crystal & symmetry & case & theory & high-frequency dielectric constant used as input to AMSET \\
\hline
tetragonal Ag$_{2}$HgSiTe$_{4}$ & I$\bar{4}$, #82 & temperature: 300, bands: hse06, carriers: electrons, doping: 19 & perturbation theory (r2SCAN) & 10.8 \\
monoclinic Cd$_{4}$GeS$_{6}$ & Cc, #9 & - & perturbation theory (r2SCAN) & 5.6 \\
SrTiN2 & P4/nmm & - & perturbation theory (r2SCAN) & 7.3 \\
orthorhombic BaCu$_{2}$SnSe$_{4}$ & Ama2, #40 & - & perturbation theory (r2SCAN) & 8.7 \\
Sc2TeSe2 & Immm & - & perturbation theory (r2SCAN) & 9.8 \\
ScNbNi2Pb2 & R3m & - & perturbation theory (r2SCAN) & 22.9 \\
Se2S & C2 & - & perturbation theory (r2SCAN) & 6.7 \\